Crystal	Space group	Method	Result
KBa$_4$BiP$_2$	I4/mcm, tetragonal	r2SCAN+rVV10	unit cell volume 1203 Å³; number of atoms in the cell 32
ZnFeRhO$_4$	Imma, orthorhombic	r2SCAN+U	unit cell volume 304.1 Å³; number of formula units Z 4
CsRbTeF4Br2	I-4m2	SevenNet-0 (machine-learned potential)	unit cell volume (18 atoms) 539.8 Å³
Pr$_2$Pd$_2$Cd	P4/mbm, tetragonal	r2SCAN meta-GGA	unit cell volume (Z = 2) 241.0 Å³; volume per atom 24.10 Å³
ZnAl	P4/mmm, tetragonal	DFT (PBEsol)	unit cell volume 30.57 Å³; number of formula units Z 1
alpha-Ga2O3	R-3c	PET-OMat-S (machine-learned potential)	unit cell volume (hexagonal axes, 30 atoms) 303.0 Å³
Sn$_2$PtS$_3$Se$_3$	Cm, monoclinic	rVV10	unit cell volume 426.4 Å³; number of formula units Z 2; volume per atom 23.69 Å³
FePd	R$\bar{3}$m, rhombohedral	SevenNet-l3i5 (machine-learned potential)	unit cell volume (hexagonal axes) 84.60 Å³; number of atoms in the cell 6